First-principles data

Compound; Space group; Case; Method; Lattice thermal conductivity along the a axis within a single 100 nm grain [W/m-K]; b-axis lattice thermal conductivity of a single 100 nm grain [W/m-K]; Lattice thermal conductivity κ_L of an individual 100 nm crystallite along the c axis [W/m-K]
TiMn₂O₄; P4₃22; absolute temperature 300 K; r²SCAN+U; 3.8; 3.8; 3.9
MnPSe₃; R3̄; absolute temperature 600 K; r²SCAN+rVV10; 1.7; 1.7; 0.35
V₄YLa₃O₁₆; C222; absolute temperature 600 K; r2SCAN meta-GGA; 2.9; 2.3; 2.2
Ca₃IrC₃N₃; P6₃/m; absolute temperature 300 K; r2SCAN meta-GGA; 1.2; 1.2; 2.6
In₂BeSe₄; I4̄2m; absolute temperature 300 K; r²SCAN+rVV10; 3.1; 3.1; 3.8